cesium rubidium bismuth fluoride CsRb2BiF6 (R3) by r²SCAN => softest optical mode frequency at q = 0 (negative if unstable) 60.90 cm-1